We ran r2SCAN meta-GGA on ScNi2P2 (space group I4/mmm) and found that its N_3d(E$_F$) of Sc in states/(eV·Sc atom) is 0.39, its N_3d(E$_F$) of Ni in states/(eV·Ni atom) is 0.30 and its N_3p(E$_F$) of P in states/(eV·P atom) is 0.14.
When intermetallic Ti$_5$Ga$_2$Al (space group I4/mmm) is calculated with r2SCAN meta-GGA, the N_3d(E$_F$) of Ti in states/(eV·Ti atom) is 1.31, the N_4s(E$_F$) of Ga in states/(eV·Ga atom) is 0.029, the N_4p(E$_F$) of Ga in states/(eV·Ga atom) is 0.34 and the N_3p(E$_F$) of Al in states/(eV·Al atom) is 0.40.
When intermetallic NbV$_4$Mo$_3$ (space group Pmmm) is calculated with r2SCAN meta-GGA, the N_4d(E$_F$) of Nb in states/(eV·Nb atom) is 0.97, the N_3d(E$_F$) of V in states/(eV·V atom) is 1.04 and the N_4d(E$_F$) of Mo in states/(eV·Mo atom) is 0.61.
When intermetallic ZrPt$_9$Ga$_2$ (space group P4/mmm) is calculated with r2SCAN meta-GGA, the N_4d(E$_F$) of Zr in states/(eV·Zr atom) is 0.22, the N_5d(E$_F$) of Pt in states/(eV·Pt atom) is 0.67, the N_4s(E$_F$) of Ga in states/(eV·Ga atom) is 0.043 and the N_4p(E$_F$) of Ga in states/(eV·Ga atom) is 0.082.
When intermetallic Mg$_4$Pd$_2$CuAu (space group R$\bar{3}$m) is calculated with r2SCAN meta-GGA, the N_4d(E$_F$) of Pd in states/(eV·Pd atom) is 0.16, the N_3d(E$_F$) of Cu in states/(eV·Cu atom) is 0.071 and the N_5d(E$_F$) of Au in states/(eV·Au atom) is 0.054.
We ran r2SCAN meta-GGA on intermetallic LaAgGaAl$_2$ (space group Imm2) and found that its N_5d(E$_F$) of La in states/(eV·La atom) is 0.51, its N_4f(E$_F$) of La in states/(eV·La atom) is 0.057, its N_4d(E$_F$) of Ag in states/(eV·Ag atom) is 0.048, its N_4s(E$_F$) of Ga in states/(eV·Ga atom) is 0.013, its N_4p(E$_F$) of Ga in states/(eV·Ga atom) is 0.20 and its N_3p(E$_F$) of Al in states/(eV·Al atom) is 0.19.
We ran r2SCAN meta-GGA on La3AuC (space group P21/m) and found that its N_5d(E$_F$) of La in states/(eV·La atom) is 1.03, its N_4f(E$_F$) of La in states/(eV·La atom) is 0.091, its N_5d(E$_F$) of Au in states/(eV·Au atom) is 0.072 and its N_2p(E$_F$) of C in states/(eV·C atom) is 0.20.
When intermetallic BaPdAg$_2$In$_4$ (space group R$\bar{3}$m) is calculated with r2SCAN meta-GGA, the N_5d(E$_F$) of Ba in states/(eV·Ba atom) is 0.56, the N_4d(E$_F$) of Pd in states/(eV·Pd atom) is 0.21, the N_4d(E$_F$) of Ag in states/(eV·Ag atom) is 0.060, the N_5s(E$_F$) of In in states/(eV·In atom) is 0.051 and the N_5p(E$_F$) of In in states/(eV·In atom) is 0.46.
When intermetallic Au$_5$Ga$_2$Sn$_2$ (space group C2/m) is calculated with r2SCAN meta-GGA, the N_5d(E$_F$) of Au in states/(eV·Au atom) is 0.095, the N_4s(E$_F$) of Ga in states/(eV·Ga atom) is 0.12, the N_4p(E$_F$) of Ga in states/(eV·Ga atom) is 0.45, the N_5s(E$_F$) of Sn in states/(eV·Sn atom) is 0.081 and the N_5p(E$_F$) of Sn in states/(eV·Sn atom) is 0.57.
When intermetallic MgPd$_3$Au$_3$ (space group P6$_3$/m) is calculated with r2SCAN meta-GGA, the N_4d(E$_F$) of Pd in states/(eV·Pd atom) is 0.28 and the N_5d(E$_F$) of Au in states/(eV·Au atom) is 0.088.